HgV2Cl4 (mercury vanadium chloride) (#12) / r2SCAN+U+rVV10 / computed minimum direct band gap: 2.82 eV / computed fundamental gap including spin–orbit effects: 2.79 eV
Cs2TlCd2F7 (cesium thallium cadmium fluoride) (#139) / DFT-HSE06 / computed minimum direct band gap: 6.10 eV / computed fundamental gap including spin–orbit effects: 5.67 eV / computed smallest same-k valence-to-conduction gap with SOC: 5.87 eV